Calculated properties

Rb4Cu3PuCl12 in Fmmm by r²SCAN+U+rVV10 -> net magnetization 0.069 T, degree of spin polarisation at the Fermi energy 73 %
tetragonal PbNa$_6$O$_5$ in I4mm, tetragonal, at T = 300 K by r²SCAN -> median mean free path of heat carriers 19 nm, κ-weighted median phonon speed 2.7 km s⁻¹, thermal-conductivity-weighted median phonon lifetime 6.0 ps
monoclinic Pd$_3$NiZr$_3$As$_4$ in Pm, monoclinic by r²SCAN -> Zr 4d contribution to N(E$_F$) in states per eV per Zr atom 0.18, Ni 3d contribution to N(E$_F$) in states per eV per Ni atom 0.13, Pd 4d contribution to N(E$_F$) in states per eV per Pd atom 0.068, As 4s contribution to N(E$_F$) in states per eV per As atom 0.003, As 4p contribution to N(E$_F$) in states per eV per As atom 0.066
NaMgF3 in Pnma, at 300 K by r²SCAN -> frequency at which the normalised accumulated lattice thermal conductivity reaches 50% 84 1/cm, frequency at which the normalised accumulated lattice thermal conductivity reaches 90% 392 1/cm
tetragonal Al$_3$ZnRu$_2$ in P4/mmm, tetragonal, Li incorporated on the Zn sublattice, site fraction 1/4 by rMS-RPBEl (remark: doubtful) -> DOS near E$_F$ (about ±0.4 eV) 0.323 states/eV per atom
non-crystalline Ta$_2$O$_5$, Fe incorporated on the Ta site, mean across sites by HSE06 (remark: this method failed its lab check; a learned potential made the glass) -> (0/-1) level relative to the valence band maximum 1.35 eV, (0/-1) level's depth below the conduction band minimum 3.53 eV, (-1/-2) level relative to the valence band maximum 1.55 eV, (-1/-2) level's depth below the conduction band minimum 3.34 eV, (-2/-3) level relative to the valence band maximum 3.81 eV, (-2/-3) level's depth below the conduction band minimum 1.07 eV
Au5AlSn in C2/c by r²SCAN -> electric field gradient (EFG) V$_{zz}$ at aluminum nuclei 1.87 ×10²¹ V/m², asymmetry parameter η of the Al EFG tensor 0.50, Al quadrupolar coupling constant C$_Q$ (absolute value) 6.63 MHz, highest nuclear quadrupole resonance frequency of aluminum 1.90 MHz, electric field gradient (EFG) V$_{zz}$ at tin nuclei -21.0 ×10²¹ V/m², asymmetry parameter η of the Sn EFG tensor 0.93
trigonal PuCu$_2$CsCl$_8$ in P$\bar{3}$m1, trigonal by HSE06 -> theoretical E$_{gap}$ 0.52 eV
orthorhombic ZrHf$_2$As in Cmcm, orthorhombic by r²SCAN -> number of electrons in occupied 4p states per As atom 3.7, band center ε_4p − E$_F$ of occupied As states -4.22 eV
orthorhombic perovskite sodium iron trifluoride by r²SCAN+U -> formation energy from the elements -2.72 eV atom⁻¹
orthorhombic WTi$_3$O$_8$ in Immm, orthorhombic by BLYP (remark: doubtful: it includes the strain energy of another functional's geometry) -> formation energy from the elements -2.88 eV atom⁻¹
triclinic ZrCu$_2$Cl$_6$ in P1, triclinic by r²SCAN+D4 -> formation energy from the elements -1.47 eV atom⁻¹
monoclinic NpIn$_2$PbCl$_8$ in P2/m, monoclinic, 237Np nuclear gamma resonance (NGR) spectrum by r²SCAN -> isomer shift (IS) at the Np site relative to NpAl$_2$ -3 mm/s
SrCa2BiN in P4/mmm, Li on Sr's site by HSE06 -> (0/-1) level relative to the valence band maximum 0.00 eV, (0/-1) level's depth below the conduction band minimum 0.83 eV
SrLaCoFeO6 in Cm by r²SCAN+U -> number of electrons in occupied 3d states per Fe atom 5.6, barycentre of the filled part of the Fe 3d band referenced to the valence band edge E$_v$ -6.09 eV, number of electrons in occupied 2p states per O atom 5.0, barycentre of the filled part of the O 2p band referenced to the valence band edge E$_v$ -2.80 eV
LiAlSi2O6 in P21/c by r²SCAN -> number of electrons in occupied 3p states per Al atom 0.7, barycentre of the filled part of the Al 3p band referenced to the valence band edge E$_v$ -4.17 eV, number of electrons in occupied 3p states per Si atom 0.9, barycentre of the filled part of the Si 3p band referenced to the valence band edge E$_v$ -4.59 eV, number of electrons in occupied 2p states per O atom 5.2, barycentre of the filled part of the O 2p band referenced to the valence band edge E$_v$ -2.76 eV
hexagonal Ir$_3$Ni$_2$Mg$_3$B in P$\bar{6}$2m, hexagonal by r²SCAN -> nickel site moment 0.53 μB, iridium site moment 0.12 μB
monoclinic GaZn$_2$Au$_6$ in C2/m, monoclinic by r²SCAN -> volume-specific absorption cross-section σ$_{abs}$/V of a small sphere in H₂O (400–700 nm) 20 μm²/μm³, volume-specific absorption cross-section σ$_{abs}$/V of a small sphere in H₂O (700–1350 nm) 1.9 μm²/μm³
triclinic MgMo$_2$O$_{10}$P$_2$ in P$\bar{1}$, triclinic, at T = 600 K by r²SCAN+U -> lattice thermal conductivity κ$_L$ of an individual 100 nm crystallite along the a axis 2.2 W/m-K, lattice contribution to the thermal conductivity along b within one grain of size 100 nm 3.7 W/m-K, κ$_L$ ∥ c (within one 100 nm grain) 2.4 W/m-K
rhombohedral BeLiP in R$\bar{3}$m, rhombohedral by LDA -> theoretical E$_{gap}$ 0.94 eV
monoclinic Cr$_2$LiF$_6$ in Pc, monoclinic by r²SCAN+U -> number of electrons in occupied 3d states per Cr atom 4.1, barycentre of the filled part of the Cr 3d band referenced to the valence band edge E$_v$ -3.41 eV, number of electrons in occupied 2p states per F atom 5.7, barycentre of the filled part of the F 2p band referenced to the valence band edge E$_v$ -6.57 eV
orthorhombic ordered BaSe$_{0.25}$S$_{0.75}$ in Cmmm, orthorhombic, F incorporated on the Se sublattice by DD-RSH-CAM (remark: further charges may be stable) -> (+1/0) level relative to the valence band maximum 3.68 eV, (+1/0) level's depth below the conduction band minimum 0.04 eV
orthorhombic NbCaO$_3$ in Pnma, orthorhombic, at T = 600 K by r²SCAN -> median mean free path of heat carriers 8.8 nm, κ-weighted median phonon speed 3.5 km s⁻¹, thermal-conductivity-weighted median phonon lifetime 2.4 ps
monoclinic C$_4$H$_2$CsN$_3$O$_4$ in P2$_1$/c, monoclinic by r²SCAN+rVV10 -> energy separation between the two highest valence bands 0.00 eV
Rh(111) on Pb-ended PbTiO3(100) (tetragonal perovskite structure) by r²SCAN+rVV10 (remark: this method failed a lab check: a work of adhesion's change between two substrates) -> interface separation energy 1.16 J/m^2, work of adhesion (lesser of the work of separation and twice the metal surface energy) 1.16 J/m^2, θ$_c$ 124 degrees
Al2SiO5 in Pnnm, Mn on Al's site, site 4e at 0 0 0.24 by r²SCAN with HSE06 band edges -> ZPL (h⁺ capture at q = -1) 4.46 eV, relaxation energy for hole capture in charge state -1 1.50 eV, avg. phonon energy (h⁺ capture at q = -1) 77 meV, lower bound on the Huang–Rhys factor S for hole capture in charge state -1 19.4, classical hole capture barrier (q = -1) 1.47 eV, vertical emission energy for radiative hole capture by the -1 state 2.97 eV
AlGaIn3N5 in R3m, #160, +3% equibiaxial strain in (10-10), other strain components zero by r²SCAN -> lowest Γ-point phonon frequency excluding acoustic modes (imaginary reported as negative) 61.15 1/cm
monoclinic CrCa$_2$NaCl$_8$ in P2/m, monoclinic by HSE06 -> maximum magnitude of the atomic-sphere moment μ(Cr) 2.77 μB
Y10FeCd3 in P63/mmc by r²SCAN -> mean atoms-in-molecules (AIM) charge on Y 0.93 e, mean atoms-in-molecules (AIM) charge on Fe -2.97 e, mean atoms-in-molecules (AIM) charge on Cd -1.93 e
NiMgGeO$_4$ in Fd$\bar{3}$m, cubic, random solid solution by r²SCAN+U -> mean abs. μ$_{spin}$ in Ni spheres 1.69 μB
LaAg2GaGe in P4/nmm, (103) surface by r²SCAN -> workfunction 4.02 eV
cubic Sc$_2$MnO$_4$ in Fd$\bar{3}$m, cubic by Boltzmann equation in r²SCAN -> r2SCAN average phonon linewidth-to-frequency ratio at 300 K 1.4 %